{"compound": "Cs3TlSe3", "space_group": "#12", "method": "r²SCAN+rVV10", "distance between the nearest thallium and selenium atoms [Å]": 2.61, "distance between the nearest cesium and selenium atoms [Å]": 3.45}
{"compound": "In2Mo15Se19", "space_group": "R-3c", "method": "DFT-r2SCAN", "distance between the nearest molybdenum and selenium atoms [Å]": 2.54, "distance between the nearest indium and selenium atoms [Å]": 3.24}
{"compound": "La2PdAg2", "space_group": "#38", "method": "DFT-r2SCAN", "distance between the nearest palladium and silver atoms [Å]": 2.77, "distance between the nearest lanthanum and palladium atoms [Å]": 3.04, "distance between the nearest lanthanum and silver atoms [Å]": 3.10}
{"compound": "Ta3PdAg", "space_group": "#107", "method": "DFT-r2SCAN", "distance between the nearest tantalum and palladium atoms [Å]": 2.75, "distance between the nearest palladium and silver atoms [Å]": 2.81, "shortest Ta–Ta bond length [Å]": 2.81}
{"compound": "HoPd2Ge", "space_group": "#62", "method": "DFT-r2SCAN", "distance between the nearest palladium and germanium atoms [Å]": 2.51, "distance between the nearest holmium and germanium atoms [Å]": 2.97}
{"compound": "BaRh2P4", "space_group": "#139", "method": "DFT-r2SCAN", "shortest P–P bond length [Å]": 2.24, "distance between the nearest rhodium and phosphorus atoms [Å]": 2.31, "distance between the nearest barium and phosphorus atoms [Å]": 3.28}
{"compound": "CdCr2SeS3", "space_group": "#44", "method": "DFT-r2SCAN", "distance between the nearest chromium and sulfur atoms [Å]": 2.42, "distance between the nearest cadmium and sulfur atoms [Å]": 2.47, "distance between the nearest chromium and selenium atoms [Å]": 2.52}
{"compound": "PtCu2Sn8", "space_group": "#12", "method": "DFT-r2SCAN", "shortest Cu–Cu bond length [Å]": 2.52, "distance between the nearest copper and tin atoms [Å]": 2.58, "distance between the nearest platinum and tin atoms [Å]": 2.68}
{"compound": "YZrSb", "space_group": "P4/nmm", "method": "r²SCAN+rVV10", "shortest Zr–Zr bond length [Å]": 3.03, "distance between the nearest zirconium and antimony atoms [Å]": 3.04, "distance between the nearest yttrium and antimony atoms [Å]": 3.13}
{"compound": "ScMgBi2", "space_group": "#160", "method": "r²SCAN+rVV10", "distance between the nearest scandium and bismuth atoms [Å]": 2.99, "distance between the nearest magnesium and bismuth atoms [Å]": 3.04}
{"compound": "LiCl2F8", "space_group": "#15", "method": "r²SCAN+rVV10", "distance between the nearest chlorine and fluorine atoms [Å]": 1.68, "distance between the nearest lithium and fluorine atoms [Å]": 1.97}
{"compound": "Ba2CaSi4B2O14", "space_group": "I-42m", "method": "DFT-r2SCAN", "distance between the nearest boron and oxygen atoms [Å]": 1.47, "distance between the nearest silicon and oxygen atoms [Å]": 1.59, "distance between the nearest calcium and oxygen atoms [Å]": 2.35, "distance between the nearest barium and oxygen atoms [Å]": 2.72}